| Compound | Space group | Theory | Remark | Result |
|---|---|---|---|---|
| KSbSe2 | C2/c, No. 15 | r2SCAN+rVV10 | - | total spin moment 0.00 μB per formula unit |
| Ta11Ir4 | P42/mnm, No. 136 | DFT (r2SCAN) | - | total magnetic moment 0.00 μB per formula unit |
| Co3Ni | Pm-3m, No. 221 | r2SCAN+rVV10 | - | net magnetic moment 6.2 μB per formula unit |
| Ag2TlFeS4 | I-4, No. 82 | DFT (r2SCAN) | another spin order may be lower | magnetic moment per formula unit 4.9 μB |
| IrCo2Ga | F-43m | OFR2 | - | net moment per formula unit 3.46 μB |
| NpPd2Ge2 | I4/mmm, No. 139 | DFT (r2SCAN) | other calculations of this phase find no net moment | net moment per formula unit 4.14 μB |
| SnS | P1, No. 1 | DFT (r2SCAN) | - | magnetic moment 0.00 μB/formula unit |
| Na2CuF4 | P21/c, No. 14 | DFT (r2SCAN) | - | total magnetic moment per formula unit 1.00 μB |
| VHfSSe3 | P3m1, No. 156 | RPBE | another spin order may be lower | total magnetic moment 1.03 μB/formula unit |
| Co2Pd3Ni | C2/m, No. 12 | r2SCAN-L | another spin order may be lower | total spin moment 5.55 μB per formula unit |
| SrZnSi2O6 | C2/c, No. 15 | DFT (r2SCAN) | - | total spin moment per formula unit 0.00 μB |
| NaMnHg2F7 | Imma, No. 74 | DFT (r2SCAN) | - | total spin moment per formula unit 0.00 μB |
| KCu3WS4 | P2, No. 3 | DFT (r2SCAN) | - | magnetic moment 0.00 μB per formula unit |
| NaSnSbO3 | P213 | DFT (r2SCAN) | - | net moment per formula unit 0.00 μB |
| Na8Th3ZrTe12 | C2, No. 5 | DFT (r2SCAN) | - | magnetic moment per formula unit 0.00 μB |
| Li5I2Br3 | Cmc21, No. 36 | r2SCAN+D4 | - | total magnetic moment per formula unit 0.00 μB |
| Cu4Zn2Sc2S7 | R3m, No. 160 | DFT (PBEsol) | - | net magnetic moment 0.00 μB per formula unit |
| Be2Gd5Ru3 | I213, No. 199 | PBE+U | another spin order may be lower | total magnetic moment 35.97 μB/formula unit |
| Cs2La2CoS5 | Cmcm, No. 63 | r2SCAN+rVV10 | - | magnetic moment 0.00 μB/formula unit |
| Cs4In2BiSb3 | Cmcm | r2SCAN+rVV10 | - | total magnetic moment per formula unit 0.00 μB |
| LuNi7O8 | I4/mmm | r2SCAN+U | - | magnetic moment per formula unit 0.00 μB |
| Ba3CdO | I4/mcm, No. 140 | r2SCAN+rVV10 | - | net magnetic moment 0.00 μB per formula unit |
| FrCrTe2 | R-3m, No. 166 | DFT (PBEsol) | another spin order may be lower | magnetic moment per formula unit 3.0 μB |
| YBiSc2(BO3)4 | P-1, No. 2 | DFT (r2SCAN) | - | magnetic moment per formula unit 0.00 μB |